r²SCAN+U run on Cu2CaBaO4 (P4/mmm) (remark: without scattering by spins) finished: a-axis lattice thermal conductivity κ_lat at 300 K (r2SCAN+U, phonon BTE) = 7.60 W/(m·K), r2SCAN+U phonon thermal conductivity in the b direction at 300 K from the Boltzmann transport equation = 7.60 W/(m·K), phonon thermal conductivity in the c direction at 300 K from the BTE with r2SCAN+U force constants = 3.00 W/(m·K), maximum directional κL at 300 K from the r2SCAN+U phonon Boltzmann transport equation = 7.60 W/(m·K), κl,avg (300 K, isotopically pure, BTE, r²SCAN+U) = 6.14 W/(m·K)